First-principles data

| crystal | symmetry | theory | cell volume (Z = 3) [Å³] |
|---|---|---|---|
| LuNiAl | P-62m | r2SCAN | 152.9 |